Simulation summary

r2SCAN run on B20 CoSi (P2₁3) finished: states at the Fermi level = 0.14 per eV per atom
r2SCAN run on BaVO3Cl (Pnma), at 300 K finished: median speed (heat carriers along the worst direction) = 1.8 km/s, median lifetime (heat carriers along the worst direction) = 7.9 ps